Simulation summary

At the r2SCAN+rVV10 level, Fd-3m Bi2Ir2O7(100) on Fm-3m ScB12(100) shows a work of separation of 3.47 J/m², a shortest distance across of 1.25 Å and a contact potential of -0.69 eV.
At the r2SCAN+rVV10 level, hexagonal CaAgP (10$\bar{1}$0) with a monoclinic bismuth diselenide (10$\bar{1}$) overlayer shows a work of separation of 1.72 J/m², a shortest distance across of 2.30 Å and an interface dipole of 2.13 eV.
At the r2SCAN+rVV10 level, cuprite cuprous oxide (110) with a tetragonal cadmium tin phosphide (101) overlayer, fit 2 shows a work of separation of 1.26 J/m², a shortest distance across of 2.23 Å and an interface dipole of 0.248 eV.
At the r2SCAN+rVV10 level, cubic gallium nitride (100) with a δ-NbN (100) overlayer (remark: this method failed a lab check: work of separation) shows a work of separation of 4.13 J/m².
At the r2SCAN+rVV10 level, R-3m Sb2Te3(0001) on P42/mnm GeO2(100) shows a work of separation of 0.247 J/m², a shortest distance across of 3.14 Å and an interface dipole of -0.833 eV.
At the r2SCAN+rVV10 level, Im-3m Ta(110) on R3m Sb2TeSe2(0001), fit 2 (remark: this method failed a lab check: work of separation) shows a work of separation of 2.26 J/m².
At the r2SCAN+rVV10 level, cubic aluminum phosphide (111)A with a rhombohedral yttrium oxyfluoride (0001) overlayer shows a work of separation of 1.18 J/m², a shortest distance across of 1.87 Å and an interface dipole of -1.17 eV.
According to r2SCAN+rVV10, R-3m RbTbS2(0001) on F-43m GaAs(111)B has a work of separation of 0.617 J/m², a shortest distance across of 2.23 Å and an interface dipole of -4.98 eV.
At the r2SCAN+rVV10 level, Pm-3n V3Sb(100) on P21 HfZrO4(001) [ferroelectric hafnia (100)] (remark: this method failed a lab check: work of separation) shows a work of separation of 2.47 J/m².
At the r2SCAN+rVV10 level, R-3m NaHoS2(0001) on I222 Ag2BaSnSe4(001) shows a work of separation of 0.492 J/m², a shortest distance across of 2.49 Å and an interface dipole of -1.92 eV.
At the r2SCAN+rVV10 level, tetragonal Ga$_{2}$AsP (100) [zincblende (110)] with a cubic cadmium fluoride (110) overlayer shows a work of separation of 1.54 J/m², a shortest distance across of 1.91 Å and an interface dipole of -0.346 eV.
According to r2SCAN+rVV10, tetragonal titanium aluminide (110) with a pyrite-type copper disulfide (100) overlayer has a work of separation of 3.61 J/m², a shortest distance across of 2.24 Å and a contact potential of 1.03 eV.
At the r2SCAN+rVV10 level, cubic germanium telluride (100) with a hexagonal molybdenum ditelluride (0001) overlayer shows a work of separation of 0.38 J/m², a shortest distance across of 3.80 Å and an interface dipole of 0.00 eV.
According to r2SCAN+rVV10, hexagonal carbon (0001) with a monoclinic Ni$_{3}$Sn$_{4}$ (100) overlayer has a work of separation of 0.67 J/m², a shortest distance across of 2.14 Å and a contact potential of -0.12 eV.
According to r2SCAN+rVV10, cubic xenon (111) with a monoclinic AlGa$_{3}$N$_{4}$ (010) [wurtzite (11-20)] overlayer has a work of separation of 0.22 J/m², a shortest distance across of 3.24 Å and an interface dipole of 0.58 eV.
According to r2SCAN+rVV10, Fm-3m CaF2(110) on R-3m Sr3V2O8(01-12) has a work of separation of 1.09 J/m², a shortest distance across of 2.22 Å and an interface dipole of -0.759 eV.
According to r2SCAN+rVV10, P4/mmm Sr2Nb5O9(001) on Pmmn Cu3Al(021) has a work of separation of 1.61 J/m², a shortest distance across of 1.89 Å and a contact potential of -3.69 eV.
At the r2SCAN+rVV10 level, tantalum nitride (10$\bar{1}$0) [P$\bar{6}$m2] with an orthorhombic nickel germanide (001) overlayer shows a work of separation of 1.87 J/m², a shortest distance across of 1.94 Å and a contact potential of -0.88 eV.
At the r2SCAN+rVV10 level, rhombohedral RbLaS2 (0001) with a rhombohedral Bi2Te2S (0001) overlayer shows a work of separation of 0.22 J/m² and a shortest distance across of 3.82 Å.
According to r2SCAN+rVV10, tetragonal BaHfN$_{2}$ (001) with a tetragonal magnesium fluoride (100) overlayer has a work of separation of 0.284 J/m², a shortest distance across of 2.78 Å and an interface dipole of 0.363 eV.
At the r2SCAN+rVV10 level, K(110) on YOF(0001) (rhombohedral oxyfluoride structure) (remark: this method failed a lab check: a work of adhesion's change between two substrates) shows a work of separation of 0.20 J/m², a work of adhesion (at most twice the metal's surface energy) of 0.20 J/m² and a contact angle of 61 degrees.
At the r2SCAN+rVV10 level, hexagonal ruthenium (10$\bar{1}$1) with a MAX-phase Ti$_{2}$AlN (0001) overlayer, fit 3 shows a work of separation of 6.45 J/m², a shortest distance across of 2.40 Å and a contact potential of -0.172 eV.
At the r2SCAN+rVV10 level, trigonal calcium magnesium nitride (0001) with an orthorhombic zinc orthostannate (101) [spinel (111)] overlayer shows a work of separation of 1.98 J/m², a shortest distance across of 1.85 Å and an interface dipole of -0.15 eV.
At the r2SCAN+rVV10 level, rock-salt indium monotelluride (110) with an orthorhombic dimolybdenum carbide (101) overlayer shows a work of separation of 2.22 J/m², a shortest distance across of 2.38 Å and a contact potential of -0.41 eV.
According to r2SCAN+rVV10, F-43m GaN(110) on F-43m BP(110) has a work of separation of 4.09 J/m², a shortest distance across of 1.58 Å and an interface dipole of -1.39 eV.
According to r2SCAN+rVV10, Fm-3m NiSi2(110) on Pm-3m ZrRh3(110) has a work of separation of 4.58 J/m², a shortest distance across of 2.31 Å and a contact potential of 0.41 eV.
At the r2SCAN+rVV10 level, orthorhombic Ir$_{2}$Si (001) with a cubic hafnium nitride (100) overlayer shows a work of separation of 3.29 J/m², a shortest distance across of 2.09 Å and a contact potential of -2.87 eV.
According to r2SCAN+rVV10, hexagonal rhenium (0001) with a hexagonal tantalum diboride (0001) overlayer has a work of separation of 5.80 J/m², a shortest distance across of 2.61 Å and a contact potential of -0.192 eV.
According to r2SCAN+rVV10, R-3m RbHoS2(0001) on F-43m InP(111)B, fit 2 has a work of separation of 0.755 J/m², a shortest distance across of 2.62 Å and an interface dipole of -3.56 eV.
At the r2SCAN+rVV10 level, P21/c La2SiO5(100) on P42/nmc ZrO2(001) shows a work of separation of 1.29 J/m², a shortest distance across of 2.11 Å and an interface dipole of -1.77 eV.
According to r2SCAN+rVV10, AlB2-type yttrium disilicide (10$\bar{1}$0) with a perovskite Ti$_{3}$AlC (100) overlayer has a work of separation of 4.13 J/m², a shortest distance across of 2.57 Å and a contact potential of -0.13 eV.
At the r2SCAN+rVV10 level, tetragonal Ta$_{3}$B$_{2}$ (110) with a body-centered tetragonal indium (101) overlayer shows a work of separation of 3.08 J/m², a shortest distance across of 2.91 Å and a contact potential of -0.928 eV.